First-principles data

Task: estimate the r2SCAN result for SmB2C2 (space group P4/mbm).
Answer: plasma energy 5.23 eV, root-mean-square Fermi velocity 7.79 ×10⁵ m/s, resistivity–mean free path product (ρλ) 15.1 ×10⁻¹⁶ Ω m², plasma frequency along the direction where it is lowest 5.15 eV, plasma frequency along the direction where it is highest 5.27 eV and figure of merit ρλ along the optimal transport axis 14.6 ×10⁻¹⁶ Ω m²